## KGaTe2 [I-42d]
r2SCAN+rVV10 results
unit cell volume: 561.9 Å³
number of atoms in the cell: 16
volume per atom: 35.12 Å³

## Hf2Ta3Pt [R-3m]
MS-B86bl results
unit cell volume (hexagonal axes, Z = 3): 339.1 Å³

## rhombohedral tetracesium lead hexabromide
optB86b-vdW results
unit cell volume (hexagonal axes, Z = 6): 2756 Å³

## Sr2Cu2SeSF2 [P4mm]
r2SCAN results
unit cell volume (Z = 1): 139.8 Å³

## LaTiSi2 [Pmn2_1]
PBE results
unit cell volume (Z = 2): 158.8 Å³

## PdNi3Si4 [Pm]
r2SCAN results
unit cell volume (8 atoms): 101.2 Å³

## NiSc3O6 [P-1]
r2SCAN results
unit cell volume: 223.6 Å³
number of atoms in the cell: 20

## VAs4 [C2/c]
r2SCAN results
unit cell volume: 386.2 Å³
number of formula units Z: 4

## bütschliite K2Ca(CO3)2
MS2 results
unit cell volume (hexagonal axes, 33 atoms): 455.1 Å³

## CoMo2S4 [C2/m]
r2SCAN results
unit cell volume (14 atoms): 221.3 Å³
volume per atom: 15.81 Å³

## TcMn2B [I-4]
r2SCAN results
unit cell volume (32 atoms): 355.8 Å³
volume per atom: 11.12 Å³

## Rb2RhU3O12 [R-3m]
r2SCAN results
unit cell volume (hexagonal axes, 54 atoms): 955.8 Å³

## Cr8Ru [I4/mmm]
r2SCAN+rVV10 results
unit cell volume (Z = 2): 230.4 Å³

## Sn3Ge3N8 [R3]
PET-OMat-S (machine-learned potential) results
unit cell volume (hexagonal axes): 570.2 Å³
number of formula units Z: 3
volume per atom: 13.58 Å³

## Pt2TiSiS6 [Cmcm]
r2SCAN+rVV10 results
unit cell volume (40 atoms): 760.4 Å³

## Mg4Se3O [P-43m]
PBEsol results
unit cell volume: 172.6 Å³
number of atoms in the cell: 8
volume per atom: 21.58 Å³

## La2AuGa10 [I4/mmm]
r2SCAN results
unit cell volume (Z = 2): 520.0 Å³

## Tl6CoCl8 [R-3m]
r2SCAN+U+rVV10 results
unit cell volume (hexagonal axes): 1468 Å³
number of atoms in the cell: 45
volume per atom: 32.63 Å³

## Th3Pt3As4 [Imm2]
r2SCAN+rVV10 results
unit cell volume: 439.2 Å³
number of atoms in the cell: 20
volume per atom: 21.96 Å³

## CoNiSi4 [C2/m]
PBE results
unit cell volume: 315.3 Å³
number of atoms in the cell: 24

## TaVSb4 [Cm]
r2SCAN results
unit cell volume: 262.6 Å³
number of formula units Z: 2

## ThCu4Al8 [I4/mmm]
r2SCAN results
unit cell volume: 400.9 Å³
number of formula units Z: 2
volume per atom: 15.42 Å³

## Ru3As4Te2 [P2_1/c]
r2SCAN results
unit cell volume: 339.8 Å³
number of atoms in the cell: 18

## YPt5AlGa [Fmm2]
PET-OMAD-S (machine-learned potential) results
unit cell volume: 498.6 Å³
number of formula units Z: 4